HSE06 run on NpBr2Cl2 (Cmmm) finished: calculated least direct gap = 2.74 eV
HSE06 run on C12H18ClIrO (P-1) finished: calculated least direct gap = 4.02 eV, calculated band gap with spin-orbit coupling = 3.97 eV, calculated least direct gap with spin-orbit coupling = 4.00 eV
HSE06 run on AuPbLiS2 (P2/c) finished: calculated least direct gap = 2.04 eV, calculated band gap with spin-orbit coupling = 0.90 eV, calculated least direct gap with spin-orbit coupling = 1.81 eV
r2SCAN+rVV10 run on Cr2K3P3S12 (P21/c) finished: calculated least direct gap = 2.15 eV
HSE06 run on Ga3ZnON3 (P1) finished: calculated least direct gap = 1.52 eV, calculated band gap with spin-orbit coupling = 1.52 eV
HSE06 run on Pb12Cs12B12Se37 (P1) finished: calculated least direct gap = 2.72 eV, calculated band gap with spin-orbit coupling = 2.40 eV
HSE06 run on Na2MgPO4F (Pbcn) finished: calculated least direct gap = 6.78 eV, calculated band gap with spin-orbit coupling = 6.78 eV
r2SCAN0 run on rutile tin(IV) oxide finished: calculated least direct gap = 4.37 eV; vs measured: band gap = 3.47 eV (298 K)